Compound & Symmetry & Functional & Volume [Å³/atom] \\
\hline
CePt2Al3 & P6/mmm & LDA & 17.2 \\
NaBrF & I4/mmm & PBEsol & 19.2 \\